Calculated properties

## Ag₂SnTe₂Se (Cmc2₁, No. 36), silver-on-tin antisite
r²SCAN+rVV10 with HSE06 band edges results
remark: further charges may be stable
unpaired electron number in the q = 0 state: 1
unpaired electron number in the q = -1 state: 2
unpaired electron number in the q = -2 state: 1

## Fr₂MnVS₄ (C2/c, No. 15)
r²SCAN+rVV10 results
electron DOS mass m_de: 4.9 m_e
N_c at 300 K: 2.7e+20 cm⁻³
energy distance to the next-lowest conduction band with the same spin orientation: 0.11 eV
hole mass: 3.7 m_e
m_h* (DOS): 7.8 m_e
300 K effective density of valence-band states N_V: 5.5e+20 cm⁻³

## Ti3Sn7O20 (Cmmm), N on O's site, site 4h at 0.19 0 0.5
r²SCAN with HSE06 band edges results
zero-phonon line (ZPL) for hole capture at q = -1: 1.99 eV
relaxation energy for hole capture in charge state -1: 0.89 eV
average phonon energy for hole capture in charge state -1: 59 meV
lower bound on the Huang–Rhys factor S for hole capture in charge state -1: 15.0
classical nonradiative hole-trapping barrier (defect charge -1 before capture): 0.34 eV
peak emission energy E_em for hole capture at charge -1 (if radiative): 1.10 eV

## HfMoCr (Imma)
r2SCAN meta-GGA results
shear modulus G: 61.6 GPa
E-modulus: 163 GPa
Poisson's ratio σ: 0.32
density: 10.8 g cm⁻³
B: 150 GPa
A_U: 0.18

## Zr₂TiAu (Ama2, No. 40)
r2SCAN meta-GGA results
compression modulus: 126 GPa

## FrAlH₂ (Cmcm, No. 63)
r2SCAN meta-GGA results
mean atomic volume: 25.0 Å3/atom

## La₂ZrTiIr₂ (Ibam, No. 72), 193Ir Mössbauer effect
r2SCAN meta-GGA results
isomeric shift of iridium referred to Ir metal: 2.65 mm/s

## SrSn₂Se₃, (010) slab, about 11 Å thick (on the ordered crystal's own axes)
HSE06 hybrid DFT results
VBM depth below vacuum: 4.64 eV

## wurtzite InN
DFT (PBE) results
lattice parameter c: 5.787 angstrom
lab value: a = 3.54, c = 5.74 Å (wurtzite)

## Ge13SiC2 (Cm), -2% uniaxial strain along [001]
r2SCAN meta-GGA results
mean atomic volume: 19.3 Å3/atom

## Mg₅Ga₆ (041) surface (Cmmm, No. 65)
r2SCAN meta-GGA results
work function: 3.80 eV

## Ca₃Cu₂In₃ (C2/m, No. 12)
r2SCAN meta-GGA results
unscreened plasma energy of the conduction electrons: 4.70 eV
smallest principal Drude plasma energy ħω_p: 3.70 eV
lowest plasmon energy ħω_pl: 11.31 eV
plasmonic FOM (−Re ε/Im ε) at 633 nm: 0.62
solar absorptance of an opaque sample: 34 %
visible light transmittance of a 10 nm film: 34 %

## Si–Zr–O–N glass (31 at.% Si, 9.8 at.% Zr, 14.2 at.% O and 45 at.% N)
r2SCAN meta-GGA results
remark: a learned potential made the glass
static k value: 12.509

## Ti3CrGaGe3 (P-31m), double counting: fixed, bands: r2scan, kelvin: 600
r²SCAN+DMFT at 600 K with a fixed double counting results
percentage of magnetic-ion-derived states at the poorer edge of the DMFT gap E_g, reported as 0 if E_g is zero or set by a wide band: 0.00 %

## Mg3Pt5 (Cmmm)
r2SCAN meta-GGA results
width of the energy range where the principal components of Re ε differ in sign: 0.00 eV
⟨ε_2^inter⟩ (800–2500 nm): 45

## VRh₂Ni (P4/mmm, No. 123)
SevenNet-l3i5 (machine-learned potential) results
VRH shear modulus G: 93.25 GPa
Young's modulus (Voigt–Reuss–Hill average): 245.8 GPa
elastic tensor component C11: 320.8 GPa
elastic tensor component C12: 153.8 GPa
elastic tensor component C13: 194.3 GPa
elastic tensor component C33: 295.9 GPa